1T-HfSe2 [P-3m1] by r²SCAN+rVV10 -> unit cell volume 75.58 Å³, number of atoms in the cell 3
chalcopyrite copper indium sulfide by PBEsol -> unit-cell volume (16 atoms) 332.5 Å³, volume per atom 20.78 Å³